* Tl2GeSe2S (C2/m): r2SCAN+rVV10 unit cell volume (Z = 4) 678.0 Å³
* NiAuAgIn (F-43m): DFT-r2SCAN unit cell volume 262.3 Å³, number of formula units Z 4, volume per atom 16.39 Å³
* Hf2Ni2GaBi (P-4m2): PET-OMat-S+D3(BJ) (machine-learned potential) unit cell volume 108.0 Å³, number of formula units Z 1
* Ni3In2Bi2 (C2/m): PET-OMat-S (machine-learned potential) volume of the conventional unit cell 279.8 Å³, number of atoms in the cell 14
* Ru11HClO47 (P1): rev-vdW-DF2 unit cell volume 940.8 Å³, number of atoms in the cell 60
* Rh6Ni5Pt3 (Amm2): DFT-PBEsol cell volume V 359.7 Å³, number of formula units Z 2, volume per atom 12.85 Å³
* scheelite-type HfSiO4 (I41/a): BLYP volume of the unit cell (24 atoms) 244.9 Å³, volume per atom 10.21 Å³
* CeLi2In (Fm-3m): DFT-PBEsol unit cell volume (Z = 4) 330.4 Å³
* TlMnFe2Cl8 (P1): r2SCAN+U+rVV10 conventional cell volume (12 atoms) 317.6 Å³
* LaCuSe2 (P21/c): r2SCAN+rVV10 volume of the conventional unit cell (16 atoms) 367.2 Å³, volume per atom 22.95 Å³
* C28H30N4NiO8 (P-1): r2SCAN+rVV10 cell volume 657.5 Å³, number of formula units Z 1
* TaSnTe4 (P2/m): PBE+D3(BJ) unit-cell volume 175.6 Å³, number of atoms in the cell 6
* WMoAlB2 (Cmcm): DFT-r2SCAN unit cell volume (Z = 4) 221.4 Å³
* CaIn3Pd4 (Im-3m): mBEEF unit cell volume 290.4 Å³, number of formula units Z 2, volume per atom 18.15 Å³
* Li2Pd(OH)6 (P-3): r2SCAN+rVV10 unit-cell volume (15 atoms) 107.9 Å³
* Zn2V3O8 (R-3m): r2SCAN+U unit-cell volume (hexagonal axes, 39 atoms) 423.1 Å³